Computed values

Within r²SCAN+rVV10, Zr₂NCl₂ [P-3m1] is found to have a total magnetic moment of 0.00 μB/formula unit.
LaLu₂ScTe₆ [Cmc2₁] was studied in r²SCAN, where its total magnetic moment equals 0.00 μB/formula unit.
pyroxene-type BiGaO₃ was studied in r²SCAN+rVV10, where its total magnetic moment equals 0.00 μB/formula unit.
Within r²SCANh, Sn₃GeO₅ [P2₁] is found to have a total magnetic moment of 0.00 μB/formula unit.
Within HSE, Cr₂SbTe [P-6m2] (remark: another spin order may be lower) is found to have a total magnetic moment of 7.02 μB/formula unit.
Within rev-vdW-DF2, tetragonal HgO is found to have a total magnetic moment of 0.00 μB/formula unit.
Within r²SCAN, Zr₅As₂Te₄ [R-3m] is found to have a total magnetic moment of 0.00 μB/formula unit.
Within r²SCAN, ScNi₄Cd [F-43m] is found to have a total magnetic moment of 0.00 μB/formula unit.